First-principles data

At the DFT (LDA) level, Zr2N2Se [P63/mmc] shows a lowest optical phonon at the zone centre (negative if imaginary) of 76.93 cm⁻¹.
At the PET-OMat-S (machine-learned potential) level, YPd2Ge2 [I4/mmm, #139] shows a lowest optical phonon at the zone centre (negative if imaginary) of 81.38 cm⁻¹.
According to DFT (PBEsol), BaWAs3 [C2/m, #12] has a lowest optical phonon at the zone centre (negative if imaginary) of 58.68 cm⁻¹.
At the PET-OMAD-S (machine-learned potential) level, Ga4PAs2Sb [P-42m, #111] shows a lowest optical phonon at the zone centre (negative if imaginary) of 69.27 cm⁻¹, a mean lattice thermal conductivity at 300 K of 21.55 W/(m K), a lattice thermal conductivity across the c axis at 300 K of 20.94 W/(m K), a lattice thermal conductivity along the c axis at 300 K of 22.79 W/(m K) and a mean lattice thermal conductivity at 300 K with a single isotope of each element of 21.91 W/(m K).